DFT results

yttrium nickel iridium silicide (Y2NiIrSi4) (space group Amm2) by r2SCAN → average Bader charge of Y 1.72 e, average Bader charge of Ni -1.01 e, average Bader charge of Ir -2.60 e, average Bader charge of Si 0.04 e
Mg4Te3S (space group P3m1), (01-11) surface by r2SCAN+rVV10 → surface energy σ 0.54 J m⁻²
defect chalcopyrite CoGa2S4 by r2SCAN → gravimetric heat capacity at constant volume (298 K) 0.474 J/g·K
intermetallic NbNiAl2 (space group P4/mmm) by r2SCAN → bulk modulus 164 GPa